Simulation summary

DFT-r2SCAN run on Tl₂Mg(SeO₄)₂·6H₂O [P2₁/c] finished: formation energy = -1.13 eV per atom
DFT-r2SCAN run on Mg2Cd3ZnS6 [C222] (remark: without LO-TO splitting) finished: highest zone-center phonon frequency = 361 cm⁻¹